[r2SCAN+U] PaGeMoO6 [P-31c, #163]: electron DOS effective mass = 24 m0, CB effective density of states at 300 K = 2.9e+21 cm^-3, ΔE to next CB (same spin) = 0.00 eV, hole effective mass = 5.7 m0, hole density-of-states effective mass = 4.8 m0, valence band effective density of states Nv at 300 K = 2.7e+20 cm^-3
[r2SCAN] La2Zn4Al3Si [P-4m2]: bare Drude plasma energy = 3.58 eV, smallest principal value of unscreened ħω_p = 2.61 eV, position of the lowest plasmon resonance = 13.33 eV, −ε′/ε″ (633 nm) = 0.04, fraction of incident sunlight absorbed by an opaque specimen = 38 %, visible transmittance T_vis at a film thickness of 10 nm = 17 %
[r2SCAN] RuW3Ni2Cu2Al8 [Fmmm]: D(E) averaged from about 0.4 eV below to about 0.4 eV above EF = 0.477 states/eV per atom, polycrystalline shear modulus in the Voigt-Reuss-Hill approximation = 66.22 GPa, polycrystalline Young's modulus (Hill) = 176.0 GPa, νH = 0.329, longitudinal sound speed in the polycrystalline material = 5.536 km/s, transverse wave speed cT in a polycrystalline solid = 2.794 km/s
[HSE06] Sn3GaIr4La2 [P-4m2, #115]: average volume per atom = 21.1 Å³/atom
[PBEsol+U] VGaO4 [F-43m, #216] (remark: without LO-TO splitting): maximum zone-center phonon frequency (no LO-TO splitting) = 1013 cm⁻¹
[PBEsol] NaKSe [P4/nmm, #129]: ΔHf = -1.09 eV/atom
[r2SCAN] CrAsTe [Pca2_1, #29], absolute temperature 300 K: percentage ratio of third-order to harmonic forces under classical thermal sampling = 15, four-phonon percentage of the total scattering rate of heat-carrying phonons = 4, percentage contribution of tunneling to thermal conductivity = 0.00
[r2SCAN] AuPdTi6 [Pm-3, #200]: bulk modulus K = 142 GPa